Simulation summary

formula, space group, method, result
Zn₂Pd₈Pt, C2/m, r2SCAN, cell volume (Z = 2) 323.6 Å³
Sn₃SiGe₂N₆, C2/m, PBEsol, cell volume 290.6 Å³; number of atoms in the cell 24; volume per atom 12.11 Å³
Bi₂Mg₂Ca, P-3m1, PBE, cell volume 153.0 Å³; number of atoms in the cell 5; volume per atom 30.61 Å³
defect chalcopyrite Ga₂HgSe₄, I-4, r2SCAN, cell volume (14 atoms) 366.0 Å³
ZnPt, Pmmn, PBEsol, cell volume 57.25 Å³; number of formula units Z 2
CuLiAs₂, P2₁/c, r2SCAN, cell volume 281.0 Å³; number of formula units Z 4
Hg₇Pm, Fm-3m, r2SCAN, cell volume (Z = 4) 819.2 Å³
HfTa2Ru3, P4/mmm, PBEsol, cell volume 94.88 Å³; number of formula units Z 1
MgCu₂GeSe₄, I-4, HSE06, cell volume 366.6 Å³; number of atoms in the cell 16; volume per atom 22.91 Å³
SnTiF₆, Fm-3m, PBE0, cell volume 625.0 Å³; number of formula units Z 4; volume per atom 19.53 Å³
ReMo₃WS₁₀, Cm, r2SCAN+D3(BJ)-ATM, cell volume 544.8 Å³; number of atoms in the cell 30
Al₄IrRh₃, P4/mmm, PET-MAD-S 1.6 (machine-learned potential), cell volume (Z = 1) 106.4 Å³
TlGe₂BO₆, I4₁/a, r2SCAN, cell volume (Z = 16) 2234 Å³
NiPt₂CoFe₆, P4mm, PBEsol, cell volume 120.3 Å³; number of atoms in the cell 10
Na3As-type Na₃P, -, HSE06, cell volume 184.6 Å³; number of atoms in the cell 8
TiSc₃Li₃Se₈, R-3m, r2SCAN, "cell volume (hexagonal axes, 45 atoms) 968.4 Å³"
MgSnCd₂O₄, Pmm2, PBE, cell volume (Z = 1) 132.0 Å³
LiAgLuBiTe4, P2/m, PBEsol, cell volume 221.5 Å³; number of formula units Z 1
Ta, Fd-3m, HISS, cell volume 443.3 Å³; number of atoms in the cell 24
Mn₁₂Th₂P₇, P-6, r2SCAN, cell volume (21 atoms) 305.3 Å³
L12 PtAu3, Pm-3m, PET-OMAD-S (machine-learned potential), cell volume (Z = 1) 65.49 Å³; volume per atom 16.37 Å³
Sn₂Mg₂Sr, I4/mmm, PET-OMAD-S (machine-learned potential), cell volume 273.3 Å³; number of atoms in the cell 10
ZnBeSe₂, P-4m2, PBEsol, cell volume 78.24 Å³; number of formula units Z 1; volume per atom 19.56 Å³
AgGe₂P₃, Imm2, HSE06, cell volume (Z = 2) 250.8 Å³